We ran r2SCAN+rVV10 on BiSb$_{7}$Te$_{12}$ in C2/m and found that its elastic constant C$_{46}$ is 10.7 GPa.
We ran r2SCAN on Zn$_{4}$P$_{2}$Sb$_{3}$As$_{3}$ in P1 and found that its formation enthalpy is -0.07 eV per atom.
We ran r2SCAN+rVV10 on YRhBi2 in I4/mmm and found that its mean atomic volume is 24.5 A^3/atom.
When AgCuGeSe3 in Cc is calculated with r2SCAN shifted to the HSE06 gap, the calculated absorption onset relative to the band gap is 0.00 eV, the direct-transition absorption onset at α = 10 × 10⁴ cm⁻¹ is 0.92 eV, the absorption coefficient at 589 nm from direct transitions is 26 per μm and the ideal solar conversion efficiency of a 0.5 micron thick PV cell without phonon-assisted absorption is 12.4 %.
We ran r2SCAN on Ho$_{3}$Cu$_{4}$Si$_{4}$ in Immm and found that its shortest Si–Si distance is 2.40 Å, its first-neighbor distance r(Cu–Si) is 2.43 Å, its first-neighbor distance r(Ho–Si) is 2.90 Å and its first-neighbor distance r(Ho–Cu) is 2.92 Å.
We ran r2SCAN+rVV10 on RbNa2ScCl6 in C2 and found that its energy above the convex hull is 27 meV/atom, its E$_{coh}$ per atom is 3.85 eV per atom and its volumetric mass density is 2.15 g/cm^3.
When Ca$_{4}$ZnCoSi$_{4}$O$_{14}$ in P$\bar{4}$ is calculated with r2SCAN+U, the m$_{h}$* (ab plane) is 13 m_0.
We ran r2SCAN on lithium incorporated on the magnesium sublattice (LiMg) in MgZn$_{3}$Si$_{2}$O$_{8}$ in Imm2 (1 out of 4) and found that its lattice parameter a is 5.597 Å, its b-axis length is 5.752 Å, its lattice parameter c is 8.449 Å, its ⟨d$_{NN}$⟩ (dopant site, 4-fold coordination) is 1.998 Å and its relative change in volume per atom is -0.521 %.
When VP$_{2}$O$_{7}$ in C2/c is calculated with r2SCAN+U, the calculated minimum direct band gap is 2.59 eV.
We ran r2SCAN on CaB$_{4}$O$_{7}$ in Cmcm (remark: without LO-TO splitting) and found that its maximum zone-center phonon frequency (no LO-TO splitting) is 1232 cm^-1.
We ran r2SCAN+U on Mn3CrO6 in P1 and found that its formation enthalpy is -2.06 eV per atom.
When alpha-LiBNH$_{5}$ is calculated with r2SCAN+rVV10, the B 2p orbital occupancy per atom is 2.5, the B 2p-band center vs. VBM (occupied states) is -2.90 eV, the N 2p orbital occupancy per atom is 4.3, the N 2p-band center vs. VBM (occupied states) is -3.68 eV, the H 1s orbital occupancy per atom is 0.8 and the H 1s-band center vs. VBM (occupied states) is -4.01 eV.